Simulation summary

- MgCdI2 in P63/mmc: LDA calculated band gap 1.5 eV
- NiPdZn4 in #12: r2SCAN wavelength (dip in reflectance) 440 nm, reflectance (dip in reflectance) 53 %
- MnAlF5 in #71: r²SCAN+U field gradient Vzz (Mn) -6.14 ×10²¹ V/m², field gradient's asymmetry (Mn) 0.93, quadrupole coupling size (Mn) 49.0 MHz, highest NQR line (Mn) 13.1 MHz, field gradient Vzz (Al) -1.09 ×10²¹ V/m², field gradient's asymmetry (Al) 0.59
- orthorhombic TcP3(100) deposited on rhombohedral Ca2PI(10-11): r²SCAN+rVV10 with HSE06 band edges valence offset (film less substrate) 0.38 eV, conduction offset (film less substrate) -1.00 eV
- (SnO2)0.76(In2O3)0.17(WO3)0.07 glass: r²SCAN+rVV10 (remark: a learned potential made the glass) harmonic heat capacity (500 K) 0.427 J/(g K), harmonic heat capacity (600 K) 0.441 J/(g K)
- V6WFe in #38: r2SCAN formation energy 0.0 eV/atom
- Sc4Sb3Se in #65: r2SCAN plasma energy (a) 3.4 eV, plasma energy (b) 3.5 eV, plasma energy (c) 3.5 eV
- IrCo2 in P-3m1, +0.8% biaxial strain in the (0001) plane: LDA net magnetic moment 0.0 μB/atom
- GaSiPS in #156: r²SCAN+rVV10 shifted to the HSE06 gap calculated onset above band gap 1.09 eV, onset of direct absorption at 10 per μm 3.45 eV, direct absorption at 589 nm 0.00 per μm, efficiency of an ideal solar cell 0.5 μm thick by direct absorption 3.9 %
- Zn7P10 in #43, H(i), growth conditions giving the lowest defect formation energy: r²SCAN with HSE06 band edges formation energy with Fermi level in mid gap 1.16 eV
- CuHg3S4 in #31: r2SCAN mean Bader charge (Cu) 0.65 e, mean Bader charge (Hg) 0.58 e, mean Bader charge (S) -0.60 e
- SnSiP in #63: r²SCAN+rVV10 field gradient Vzz (Sn) 8.11 ×10²¹ V/m², field gradient's asymmetry (Sn) 0.95, field gradient Vzz (Si) 1.33 ×10²¹ V/m², field gradient's asymmetry (Si) 0.48, field gradient Vzz (P) -2.36 ×10²¹ V/m², field gradient's asymmetry (P) 0.12